Computed values

Formula  Symmetry  Method  Result
Tl2Cu(CO3)2  P21/c, monoclinic  r2SCAN+U  main component V_zz of the EFG tensor at Cu -15.2 ×10²¹ V/m²; asymmetry parameter of the electric field gradient at Cu 0.05; magnitude of the Cu quadrupole coupling constant 81.0 MHz; highest ν_NQR(Cu) 40.5 MHz
Mo2CuGa5  P-4m2, tetragonal  DFT (r2SCAN)  main component V_zz of the EFG tensor at Mo -9.31 ×10²¹ V/m²; asymmetry parameter of the electric field gradient at Mo 0.24; magnitude of the Mo quadrupole coupling constant 4.96 MHz; highest ν_NQR(Mo) 1.47 MHz; main component V_zz of the EFG tensor at Cu -2.90 ×10²¹ V/m²; asymmetry parameter of the electric field gradient at Cu 0.00
Ba6Sr2RhPd  Fm-3m  DFT (r2SCAN)  main component V_zz of the EFG tensor at Ba -6.45 ×10²¹ V/m²; asymmetry parameter of the electric field gradient at Ba 0.00; magnitude of the Ba quadrupole coupling constant 36.8 MHz; highest ν_NQR(Ba) 18.4 MHz; main component V_zz of the EFG tensor at Sr 0.00 ×10²¹ V/m²; main component V_zz of the EFG tensor at Rh 0.00 ×10²¹ V/m²
Rh2NiSn  I4/mmm, tetragonal  DFT (r2SCAN)  main component V_zz of the EFG tensor at Sn -4.16 ×10²¹ V/m²; asymmetry parameter of the electric field gradient at Sn 0.00
Hf3SiO8  I-42m, tetragonal  DFT (r2SCAN)  main component V_zz of the EFG tensor at Si 2.14 ×10²¹ V/m²; asymmetry parameter of the electric field gradient at Si 0.00
Pd3CrO6  Cmmm  DFT (r2SCAN)  main component V_zz of the EFG tensor at Cr 8.57 ×10²¹ V/m²; asymmetry parameter of the electric field gradient at Cr 0.34; magnitude of the Cr quadrupole coupling constant 31.1 MHz; highest ν_NQR(Cr) 15.8 MHz
NaBiCoF6  P-31c, trigonal  r2SCAN+U  main component V_zz of the EFG tensor at F 7.59 ×10²¹ V/m²; asymmetry parameter of the electric field gradient at F 0.39
MnRhAl2  P4/mmm, tetragonal  DFT (r2SCAN)  main component V_zz of the EFG tensor at Mn 2.77 ×10²¹ V/m²; asymmetry parameter of the electric field gradient at Mn 0.00; magnitude of the Mn quadrupole coupling constant 22.1 MHz; highest ν_NQR(Mn) 6.63 MHz; main component V_zz of the EFG tensor at Rh 5.28 ×10²¹ V/m²; asymmetry parameter of the electric field gradient at Rh 0.00
BaPd2PtGa4  R-3m, rhombohedral  DFT (r2SCAN)  main component V_zz of the EFG tensor at Ba -1.75 ×10²¹ V/m²; asymmetry parameter of the electric field gradient at Ba 0.00; magnitude of the Ba quadrupole coupling constant 10.0 MHz; highest ν_NQR(Ba) 5.01 MHz; main component V_zz of the EFG tensor at Pd -1.22 ×10²¹ V/m²; asymmetry parameter of the electric field gradient at Pd 0.00
Pd4Cu3In  P4/mmm  DFT (r2SCAN)  main component V_zz of the EFG tensor at Pd -2.56 ×10²¹ V/m²; asymmetry parameter of the electric field gradient at Pd 0.52; magnitude of the Pd quadrupole coupling constant 40.9 MHz; highest ν_NQR(Pd) 11.7 MHz; main component V_zz of the EFG tensor at In -1.90 ×10²¹ V/m²; asymmetry parameter of the electric field gradient at In 0.00
CdCoP4O12  C2/c, monoclinic  r2SCAN+U  main component V_zz of the EFG tensor at Cd 3.44 ×10²¹ V/m²; asymmetry parameter of the electric field gradient at Cd 0.82; main component V_zz of the EFG tensor at Co -9.16 ×10²¹ V/m²; asymmetry parameter of the electric field gradient at Co 0.87; magnitude of the Co quadrupole coupling constant 93.0 MHz; highest ν_NQR(Co) 18.3 MHz
Ba8Sb5Te  I-4, tetragonal  r2SCAN+rVV10  main component V_zz of the EFG tensor at Te 4.60 ×10²¹ V/m²; asymmetry parameter of the electric field gradient at Te 0.00
CaAu6In  Amm2, orthorhombic  DFT (r2SCAN)  main component V_zz of the EFG tensor at Ca -0.79 ×10²¹ V/m²; asymmetry parameter of the electric field gradient at Ca 0.10; magnitude of the Ca quadrupole coupling constant 0.776 MHz; highest ν_NQR(Ca) 0.166 MHz; main component V_zz of the EFG tensor at In 6.90 ×10²¹ V/m²; asymmetry parameter of the electric field gradient at In 0.78
Ca4La2Sb3O2  I4/mmm, tetragonal  r2SCAN+rVV10  main component V_zz of the EFG tensor at Ca -2.86 ×10²¹ V/m²; asymmetry parameter of the electric field gradient at Ca 0.44; magnitude of the Ca quadrupole coupling constant 2.83 MHz; highest ν_NQR(Ca) 0.594 MHz; main component V_zz of the EFG tensor at La -11.7 ×10²¹ V/m²; asymmetry parameter of the electric field gradient at La 0.00
Ca2CuRhO6  P21/c, monoclinic  DFT (r2SCAN)  main component V_zz of the EFG tensor at Ca -2.13 ×10²¹ V/m²; asymmetry parameter of the electric field gradient at Ca 0.27; magnitude of the Ca quadrupole coupling constant 2.10 MHz; highest ν_NQR(Ca) 0.446 MHz; main component V_zz of the EFG tensor at Cu 0.83 ×10²¹ V/m²; asymmetry parameter of the electric field gradient at Cu 0.39
FePt6Au  P4/mmm  DFT (r2SCAN)  main component V_zz of the EFG tensor at Fe -0.36 ×10²¹ V/m²; asymmetry parameter of the electric field gradient at Fe 0.00
L10 NiPt  -  DFT (r2SCAN)  main component V_zz of the EFG tensor at Ni 2.82 ×10²¹ V/m²; asymmetry parameter of the electric field gradient at Ni 0.00; magnitude of the Ni quadrupole coupling constant 11.0 MHz; highest ν_NQR(Ni) 5.52 MHz
SrY4Se6  Cmcm, orthorhombic  r2SCAN+rVV10  main component V_zz of the EFG tensor at Sr 5.95 ×10²¹ V/m²; asymmetry parameter of the electric field gradient at Sr 0.35; magnitude of the Sr quadrupole coupling constant 43.9 MHz; highest ν_NQR(Sr) 7.24 MHz
Ba2Pt4Ga3Ge  P-4m2, tetragonal  DFT (r2SCAN)  main component V_zz of the EFG tensor at Ba 1.33 ×10²¹ V/m²; magnitude of the Ba quadrupole coupling constant 7.58 MHz; highest ν_NQR(Ba) 3.81 MHz; main component V_zz of the EFG tensor at Ge -5.25 ×10²¹ V/m²; asymmetry parameter of the electric field gradient at Ge 0.00
Rb2CuAlP2  Ibam  r2SCAN+rVV10  main component V_zz of the EFG tensor at Rb -1.29 ×10²¹ V/m²; asymmetry parameter of the electric field gradient at Rb 0.41; magnitude of the Rb quadrupole coupling constant 4.17 MHz; highest ν_NQR(Rb) 2.15 MHz; main component V_zz of the EFG tensor at Cu 1.66 ×10²¹ V/m²; asymmetry parameter of the electric field gradient at Cu 0.19
Tl2CaFeCl6  P21/c, monoclinic  r2SCAN+U+rVV10  main component V_zz of the EFG tensor at Fe 19.6 ×10²¹ V/m²; asymmetry parameter of the electric field gradient at Fe 0.03
Ta3Nb2  I4/mmm, tetragonal  DFT (r2SCAN)  main component V_zz of the EFG tensor at Nb -0.28 ×10²¹ V/m²; asymmetry parameter of the electric field gradient at Nb 0.00; magnitude of the Nb quadrupole coupling constant 2.13 MHz; highest ν_NQR(Nb) 0.355 MHz
Ca3Al4Si2  C2/m, monoclinic  DFT (r2SCAN)  main component V_zz of the EFG tensor at Si -0.39 ×10²¹ V/m²; asymmetry parameter of the electric field gradient at Si 0.63
YPd6Au6  Immm  DFT (r2SCAN)  main component V_zz of the EFG tensor at Y -0.74 ×10²¹ V/m²; asymmetry parameter of the electric field gradient at Y 0.08
LaScPt2Cu  I-4m2, tetragonal  DFT (r2SCAN)  main component V_zz of the EFG tensor at La 8.60 ×10²¹ V/m²; asymmetry parameter of the electric field gradient at La 0.00; magnitude of the La quadrupole coupling constant 42.9 MHz; highest ν_NQR(La) 9.18 MHz; main component V_zz of the EFG tensor at Sc 0.77 ×10²¹ V/m²; asymmetry parameter of the electric field gradient at Sc 0.00
suredaite (PbSnS3)  -  r2SCAN+rVV10  main component V_zz of the EFG tensor at Pb 17.5 ×10²¹ V/m²; asymmetry parameter of the electric field gradient at Pb 0.96; main component V_zz of the EFG tensor at Sn -5.07 ×10²¹ V/m²; asymmetry parameter of the electric field gradient at Sn 0.57
CaAu4Al4  P42/nmc  DFT (r2SCAN)  main component V_zz of the EFG tensor at Ca -2.28 ×10²¹ V/m²; asymmetry parameter of the electric field gradient at Ca 0.00; magnitude of the Ca quadrupole coupling constant 2.25 MHz; highest ν_NQR(Ca) 0.483 MHz; main component V_zz of the EFG tensor at Al 0.92 ×10²¹ V/m²; asymmetry parameter of the electric field gradient at Al 0.47
MnSnVF6  P-31c, trigonal  r2SCAN+U  main component V_zz of the EFG tensor at V 0.44 ×10²¹ V/m²; asymmetry parameter of the electric field gradient at V 0.00; magnitude of the V quadrupole coupling constant 0.559 MHz; highest ν_NQR(V) 0.120 MHz; main component V_zz of the EFG tensor at F -5.44 ×10²¹ V/m²; asymmetry parameter of the electric field gradient at F 0.36
RhCuZn2  P4/mmm, tetragonal  DFT (r2SCAN)  main component V_zz of the EFG tensor at Zn 4.96 ×10²¹ V/m²; asymmetry parameter of the electric field gradient at Zn 0.08; magnitude of the Zn quadrupole coupling constant 14.6 MHz; highest ν_NQR(Zn) 4.38 MHz
Pd5Ga2Ge  Pbam  DFT (r2SCAN)  main component V_zz of the EFG tensor at Ga 5.89 ×10²¹ V/m²; asymmetry parameter of the electric field gradient at Ga 0.12; magnitude of the Ga quadrupole coupling constant 24.4 MHz; highest ν_NQR(Ga) 12.2 MHz; main component V_zz of the EFG tensor at Ge 7.98 ×10²¹ V/m²; asymmetry parameter of the electric field gradient at Ge 0.30
MgZrZn4  P6/mmm  DFT (r2SCAN)  main component V_zz of the EFG tensor at Mg -1.84 ×10²¹ V/m²; asymmetry parameter of the electric field gradient at Mg 0.00; magnitude of the Mg quadrupole coupling constant 8.85 MHz; highest ν_NQR(Mg) 2.66 MHz; main component V_zz of the EFG tensor at Zr -2.47 ×10²¹ V/m²; asymmetry parameter of the electric field gradient at Zr 0.00
CsCrSnSe4  Pm, monoclinic  r2SCAN+rVV10  main component V_zz of the EFG tensor at Cs -12.6 ×10²¹ V/m²; asymmetry parameter of the electric field gradient at Cs 0.56; magnitude of the Cs quadrupole coupling constant 1.05 MHz; highest ν_NQR(Cs) 0.217 MHz; main component V_zz of the EFG tensor at Cr -0.49 ×10²¹ V/m²; asymmetry parameter of the electric field gradient at Cr 0.89